Computed values

## NaCaIrH6 [F-43m, cubic]
r²SCAN results
cohesive energy per atom with spin-orbit coupling (SOC): 3.26 eV per atom

## Cd4Be3Si3O12S [P-43n, cubic]
HSE06 results
calculated minimum direct energy gap: 4.69 eV
calculated band gap including spin-orbit coupling: 4.66 eV

## BaCuZnGa2 [I-4m2, tetragonal]
r²SCAN results
stiffness coefficient c11: 110 GPa
stiffness coefficient c12: 19.9 GPa
stiffness coefficient c13: 45.8 GPa
stiffness coefficient c33: 56.6 GPa
stiffness coefficient c44: 22.5 GPa
stiffness coefficient c66: 14.3 GPa

## (011)-oriented ordered TiGe0.25Si0.75 surface [P21/m, monoclinic]
r²SCAN results
surface energy: 1.9 J/m2

## In3AlGa2P3Sb3 [P31m], P31m order with 33% unlike pairs
HSEsol results
calculated band gap: 0.5 eV

## TlMnIBr2 [P21/m]
r²SCAN+U+rVV10 results
E_form: -1.0 eV per atom

## amorphous Y54Hf34Ti12 oxide
r²SCAN+rVV10 results
remark: a learned potential made the glass
high-frequency relative permittivity (ε_∞): 4.21
zero-frequency dielectric constant: 20.5

## RbNi(SeO4)2 [R-3, rhombohedral]
r²SCAN+U results
m_e*: 7.00 m_0

## TaNi3S4 [P-43m, cubic]
r²SCAN results
average Bader volume of Ni: 13.4 Å3
average Bader volume of Ta: 12.7 Å3
average Bader volume of S: 25.0 Å3

## Y4PdAl3 [P4/mmm, tetragonal]
r²SCAN results
lightness in the CIE L*a*b* color space: 81
CIELAB a*: 1
CIELAB b*: 4
chroma C*: 4

## Au3Zn2In2 [C2/m, monoclinic]
r²SCAN results
remark: elastically unstable
stiffness coefficient c46: -21.5 GPa

## FrMn(SeO4)2 [C2/m, monoclinic]
r²SCAN+U results
m_e*: 2.70 m_0

## ZrNb14W [Cmmm, orthorhombic]
r²SCAN results
unscreened plasma energy of the conduction electrons: 6.79 eV
smallest eigenvalue of the unscreened plasma frequency tensor: 6.15 eV
lowest bulk plasmon energy: 10.50 eV
quasi-static Q_LSPR (−ε_1/ε_2) at 633 nm: 0.17
fraction of incident sunlight absorbed by an opaque specimen: 30 %
daylight transmittance of a 10 nm film: 23 %

## SrIn2As2 [P63/mmc, hexagonal]
optB88-vdW results
orientation-averaged shear modulus G: 28.4 GPa
isotropic Young's modulus: 70.5 GPa
Poisson's ratio (polycrystalline average): 0.242
C11: 85.5 GPa
C12: 25.1 GPa
C13: 26.3 GPa

## AgSnH2F8 [P-1, triclinic]
r²SCAN+rVV10 results
energy per unit area required to peel a layer from the bulk: 16.0 meV/Å²
energy per atom required to isolate a layer from the bulk: 43 meV per atom
monolayer ionization energy: 9.44 eV

## InNbS2 [P63/mmc]
r²SCAN results
orbital-resolved DOS at E_F for In 5s (eV⁻¹ per In atom): 0.038
orbital-resolved DOS at E_F for In 5p (eV⁻¹ per In atom): 0.48
orbital-resolved DOS at E_F for Nb 4d (eV⁻¹ per Nb atom): 0.59
orbital-resolved DOS at E_F for S 3p (eV⁻¹ per S atom): 0.17